calcium lutetium indium oxide (CaLuInO4) in Imma by DFT-r2SCAN => conventional cell volume (28 atoms) 409.9 Å³, volume per atom 14.64 Å³
bismuth zinc titanate (Bi2ZnTiO6) in P4mm by DFT-r2SCAN => conventional cell volume 134.5 Å³, number of formula units Z 1
silver palladium manganese arsenide (AgPdMn2As2) in P-4m2 by DFT-PBEsol (remark: not the ground state) => conventional cell volume 96.10 Å³, number of formula units Z 1
P1 S4 Sc6 in Cmcm by DFT-r2SCAN => conventional cell volume 801.2 Å³, number of formula units Z 4, volume per atom 18.21 Å³